1. Ga2Si3O8 in #2, no spin: r²SCANh ΔHf -2.57 eV per atom
2. TiFeNi2 in P4/mmm: r2SCAN meta-GGA mean atomic volume 11.8 Å^3/atom
3. sodium bismuth disulfide (NaBiS2) in #141: GGA-PBEsol (remark: without LO-TO splitting) maximum zone-center phonon frequency (no LO-TO splitting) 227 cm^-1
4. CaSb4Te7 in P-3m1: HSE06 hybrid DFT theoretical Eg 0.61 eV